Calculated properties

- orthorhombic Sc<sub>2</sub>InAl<sub>2</sub> in Cmmm: r²SCAN elastic shear modulus 56.6 GPa, Young's modulus 138 GPa, Poisson's ratio 0.22, volumetric mass density 4.33 g/cm³, hydrostatic bulk modulus 81.5 GPa, universal elastic anisotropy (A<sub>U</sub>) 0.32
- monoclinic Sr<sub>8</sub>Mg<sub>2</sub>Zn in C2/m: r²SCAN volumetric mass density 2.80 g/cm³
- Mg2TaO4 in Cm: r²SCAN total magnetic moment per atom 0.00 μB per atom
- a-(Si<sub>0.55</sub>Zr<sub>0.25</sub>Ti<sub>0.2</sub>)O<sub>2</sub>: r2SCAN+rVV10 (remark: a learned potential made the glass) harmonic vibrational heat capacity per unit mass at 100 K 0.229 J/g·K, harmonic vibrational heat capacity per unit mass at 150 K 0.358 J/g·K, harmonic vibrational heat capacity per unit mass at 200 K 0.463 J/g·K, harmonic vibrational heat capacity per unit mass at 250 K 0.548 J/g·K, harmonic vibrational heat capacity per unit mass at 300 K 0.615 J/g·K, harmonic vibrational heat capacity per unit mass at 400 K 0.712 J/g·K